Computed values

Task: estimate the the study of a defect in HSE06 (on r2SCAN+rVV10's structures) result for Zr on Pa's site in PaOI3 (C2/m).
Answer: donor level below the CBM (HSE06) 1.66 eV, HSE06 defect acceptor level above the VBM 0.37 eV and distance of the deepest charge transition level from the closer band edge, calculated with HSE06 0.37 eV

Task: estimate the the study of a defect in HSE06 (with r2SCAN+rVV10's lattice and size correction) result for interstitial F in monoclinic ordered ZnSnSb₀.₅P₁.₅ (C2, no. 5).
Answer: donor level below the CBM (HSE06) 1.04 eV, HSE06 defect acceptor level above the VBM 0.09 eV and distance of the deepest charge transition level from the closer band edge, calculated with HSE06 0.09 eV

Task: estimate the the study of a defect in HSE06 (with r2SCAN+rVV10's lattice and size correction) result for interstitial H in trigonal Mg₃Te₂I₂ (P-3m1, no. 164).
Answer: donor level below the CBM (HSE06) 1.02 eV, HSE06 defect acceptor level above the VBM 1.49 eV, distance of the deepest charge transition level from the closer band edge, calculated with HSE06 1.02 eV and formation energy of interstitial H⁺ at the valence band maximum (HSE06, relative to H₂ gas) 1.03 eV

Task: estimate the the study of a defect in HSE06 (with r2SCAN's lattice and size correction) result for a Sn atom occupying a Ga lattice site in orthorhombic GaScS₃ (Pnma, no. 62).
Answer: donor level below the CBM (HSE06) 0.97 eV, HSE06 defect acceptor level above the VBM 2.07 eV and distance of the deepest charge transition level from the closer band edge, calculated with HSE06 0.97 eV

Task: estimate the the study of a defect in HSE06 (with r2SCAN's lattice and size correction) result for interstitial H in tetragonal Zr₃LaBa₂AsO₈ (P4/nmm, no. 129).
Answer: donor level below the CBM (HSE06) 0.74 eV, HSE06 defect acceptor level above the VBM 1.16 eV, distance of the deepest charge transition level from the closer band edge, calculated with HSE06 0.74 eV and formation energy of interstitial H⁺ at the valence band maximum (HSE06, relative to H₂ gas) 0.22 eV

Task: estimate the the study of a defect in HSE06 (with r2SCAN's lattice and size correction) result for a Mn atom occupying a Zn lattice site in monoclinic Zn₃Ag₂F₈ (C2/m, no. 12).
Answer: donor level below the CBM (HSE06) 2.24 eV and distance of the deepest charge transition level from the closer band edge, calculated with HSE06 1.36 eV

Q: What does the study of a defect in HSE06 (with r2SCAN's lattice and size correction) give for an O vacancy in t-VLaO₄?
A: The donor level below the CBM (HSE06) is 0.99 eV.